Within r2SCAN meta-GGA, BeKP [C2/m] is found to have an energy above hull of 0.0 meV/atom, a cohesive energy of 3.27 eV/atom and a density of 1.93 g/cm³.
Within r2SCAN meta-GGA, KMgCl3 (potassium magnesium trichloride) [Pnma] is found to have an energy above hull of 9 meV/atom, a cohesive energy of 3.50 eV/atom and a density of 2.34 g/cm³. Measurements on it find a density of 2.34 g/cm³ (orthorhombic perovskite, single crystal, direct density measurement).
Within r2SCAN+rVV10, MgIn2Te4 [P-42m] is found to have an energy above hull of 0.0 meV/atom, a cohesive energy of 3.05 eV/atom, a density of 5.16 g/cm³ and a formation energy with spin-orbit coupling of -0.597 eV/atom. As measured, MgIn2Te4 (β-Cu2HgI4 type, I-42m) has a density of 5.39 g/cm³.
Within r2SCAN+rVV10, ScCuSrTeSe2 [Cmcm] is found to have an energy above hull of 51 meV/atom, a cohesive energy of 4.58 eV/atom, a density of 5.41 g/cm³ and a formation energy with spin-orbit coupling of -1.538 eV/atom.
RbTiF4 [P4/mbm] was studied in r2SCAN+U, where its energy above hull equals 15 meV/atom and its density equals 3.60 g/cm³.
Within r2SCAN meta-GGA, Li2BaV2O7 [R32] is found to have an energy above hull of 54 meV/atom, a cohesive energy of 5.59 eV/atom and a density of 2.87 g/cm³.
PuMnMg2O6 [R3] was studied in r2SCAN+U, where its energy above hull equals 159 meV/atom, its density equals 6.59 g/cm³ and its formation energy with spin-orbit coupling equals -2.784 eV/atom.
Within r2SCAN meta-GGA, AlSr2BaO4F [I4/mcm] is found to have an energy above hull of 0.0 meV/atom, a cohesive energy of 5.75 eV/atom and a density of 5.26 g/cm³.
VMn3Cl8 [R-3m] was studied in r2SCAN+U+rVV10, where its energy above hull equals 0.0 meV/atom and its density equals 3.07 g/cm³.
InTeSe [P21/c] was studied in r2SCAN+rVV10, where its energy above hull equals 105 meV/atom, its cohesive energy equals 3.01 eV/atom, its density equals 5.80 g/cm³ and its formation energy with spin-orbit coupling equals -0.388 eV/atom.
Within r2SCAN+rVV10, Tl2O (dithallium oxide) [R-3m] is found to have an energy above hull of 0.0 meV/atom, a cohesive energy of 3.20 eV/atom, a density of 10.4 g/cm³ and a formation energy with spin-orbit coupling of -0.602 eV/atom. When it is measured, the cohesive energy is 2.69 eV per atom (heats of formation), the density is 10.36 g/cm³ (rhombohedral) and the formation enthalpy is -41.9 kcal/mol (298 K).
BiYbO4 [P2/c] was studied in r2SCAN meta-GGA, where its energy above hull equals 0.0 meV/atom, its cohesive energy equals 4.63 eV/atom, its density equals 9.73 g/cm³ and its formation energy with spin-orbit coupling equals -1.965 eV/atom.
Ca2Si [Fm-3m] was studied in r2SCAN meta-GGA, where its energy above hull equals 0.0 meV/atom, its cohesive energy equals 3.49 eV/atom and its density equals 1.96 g/cm³. In experiments on Ca2Si (Pnma), the density is 2.12 g/cm³ (X-ray density).
Within r2SCAN meta-GGA, GdSrSi4N7 [P63mc] is found to have an energy above hull of 26 meV/atom, a cohesive energy of 5.89 eV/atom and a density of 4.84 g/cm³.
Within r2SCAN meta-GGA, Ca4Ta2O9 [Pbcn] is found to have an energy above hull of 57 meV/atom, a cohesive energy of 6.61 eV/atom, a density of 5.45 g/cm³ and a formation energy with spin-orbit coupling of -3.283 eV/atom.
Ac2H2SeS [P-3m1] was studied in r2SCAN meta-GGA, where its energy above hull equals 1 meV/atom, its cohesive energy equals 4.67 eV/atom, its density equals 7.40 g/cm³ and its formation energy with spin-orbit coupling equals -1.798 eV/atom.
Within r2SCAN+rVV10, C13H10BF2N3 [Cc] is found to have an energy above hull of 216 meV/atom, a cohesive energy of 5.34 eV/atom and a density of 1.55 g/cm³.
LiK2GeCl5 [Cmc21] was studied in r2SCAN+rVV10, where its energy above hull equals 77 meV/atom, its cohesive energy equals 3.33 eV/atom and its density equals 2.37 g/cm³.
VRbOF3 [Pbam] was studied in r2SCAN+U, where its energy above hull equals 2 meV/atom and its density equals 3.61 g/cm³.
NaEuSe2O8 [P-1] was studied in r2SCAN meta-GGA, where its energy above hull equals 0.0 meV/atom, its cohesive energy equals 4.11 eV/atom and its density equals 4.61 g/cm³.
Within r2SCAN+rVV10, C14H14AgClN4O4 [P-1] is found to have an energy above hull of 457 meV/atom, a cohesive energy of 4.67 eV/atom and a density of 2.01 g/cm³.
Within r2SCAN+rVV10, Cs4SeF2 [Cmcm] is found to have an energy above hull of 43 meV/atom, a cohesive energy of 3.27 eV/atom and a density of 4.60 g/cm³.
Within r2SCAN+rVV10, In2AgPSe2 [I-4m2] is found to have an energy above hull of 16 meV/atom, a cohesive energy of 3.34 eV/atom and a density of 5.42 g/cm³.
Within r2SCAN+rVV10, SmCeTl2S4 [P2/m] (remark: 4f levels left out) is found to have an energy above hull of 1 meV/atom, a density of 6.25 g/cm³ and a net moment without the 4f moments of Sm of 1 μB per formula unit.